Computed values

We ran LDA on Ga2Al2AsSb3 (Fmm2, no. 42) (Amm2 order) (remark: doubtful: it includes the strain energy of another functional's geometry) and found that its configurational energy (Pmm2 ordering taken as zero) is -2.974 meV atom⁻¹.